Computed values

formula & space group & system & functional & remark & result & experiment \\
\hline
CuC5NH5Cl3 & P-1 & - & r2SCAN+rVV10 & - & net magnetization 0.0 μB per atom & - \\
Tl5I5Br & C2/m & - & r2SCAN+rVV10 & - & principal EFG component V_zz at the Br site -1.41 ×10²¹ V/m²; EFG asymmetry (Br) 0.80; unsigned quadrupole coupling constant (QCC) of Br 10.5 MHz; highest nuclear quadrupole resonance frequency of bromine 5.80 MHz & - \\
body-centered cubic Li(111)/CaF2-type NiSi2(111) & - & - & r2SCAN+rVV10 & - & work of separation 2.21 J/m^2; shortest nearest-neighbor distance across the interface 2.43 Å; ΔΦ (Li relative to NiSi2) -1.77 eV & - \\
Zr5MnRu4 intermetallic & P4/mmm & - & DFT-r2SCAN & - & perceptual lightness L* 77; a* value 0.00; CIE 1976 b* coordinate 4; CIE 1976 a,b chroma 4 & - \\
rhombohedral lanthanum aluminum oxide & - & - & DFT-r2SCAN & - & shear modulus 110 GPa; Young modulus 280 GPa & - \\
purple plague (AuAl2) & Fm-3m & +2% [110] uniaxial strain, lateral dimensions fixed & MACE-MPA-0 (machine-learned potential) & - & elastic strain energy 3.965 meV per atom; uniaxial stress (tension positive) 3.358 GPa & - \\
parawollastonite (CaSiO3) & P21/c & - & DFT-r2SCAN & - & highest lattice vibrational frequency 1135 cm^-1; highest LO phonon frequency at Γ 1135 cm^-1; arithmetic mean of the phonon frequencies 458 cm^-1; Debye temperature θ_D from the average phonon frequency 879 K; largest phonon band gap 153 cm^-1; ZPE 85.2 meV per atom & CaSiO3 (wollastonite, P-1): Debye temperature 594 K (from elastic constants) \\
hafnium niobium carbide (Hf2Nb2C3) & C2/m & - & DFT-r2SCAN & - & principal EFG component V_zz at the Hf site 13.5 ×10²¹ V/m²; EFG asymmetry (Hf) 0.11; unsigned quadrupole coupling constant (QCC) of Hf 1096 MHz; highest nuclear quadrupole resonance frequency of hafnium 235 MHz; principal EFG component V_zz at the Nb site -10.8 ×10²¹ V/m²; EFG asymmetry (Nb) 0.36 & - \\
C4H6HgN8 & I4_1/a & - & r2SCAN+rVV10 & - & energy separation between the two highest valence bands 0.00 eV & - \\
Fm-3m AgBr(100) on Fd-3m Ge(100), fit 3 & - & - & r2SCAN+rVV10 with HSE06 band edges & - & ΔE_v (AgBr relative to Ge) -1.06 eV; ΔE_c (AgBr relative to Ge) 0.210 eV & - \\
α-zinc pyrovanadate & - & missing vanadium atom, in the growth regime where the defect forms most readily & r2SCAN with HSE06 band edges & further charges may be stable & formation energy at the VBM for charge state -5 20.57 eV & - \\
LiGeSi2As3 & P6_3/m & - & r2SCAN+rVV10 & - & E_form -0.2 eV per atom & - \\
calcium tungsten oxide & P2/c & temp. 300 K & DFT-r2SCAN & - & median mean free path Λ of thermal energy carriers 7.5 nm; median speed of heat-carrying phonons 2.6 km s⁻¹; median lifetime of heat-carrying phonons 3.1 ps & - \\
RbTlAu2S2 & Amm2 & - & r2SCAN+rVV10 & - & effective mass of electrons 0.52 m0 & - \\
PdNi2Al intermetallic & P4/mmm & 7.5 GPa & DFT-PBEsol & - & lowest optical phonon frequency at Γ (imaginary shown as negative) 167.2 cm^-1 & - \\
Cr3Pd12Cu intermetallic & P4/mmm & - & DFT-r2SCAN & metallic, and in good metals electrons carry most of the heat & bulk-to-shear modulus ratio 3.10; P-wave velocity V_P 4.78 km s⁻¹; transverse acoustic velocity 2.27 km s⁻¹; average sound velocity 2.56 km s⁻¹; Debye temperature 311 K; minimum lattice thermal conductivity κ_min 0.87 W/(m·K) & - \\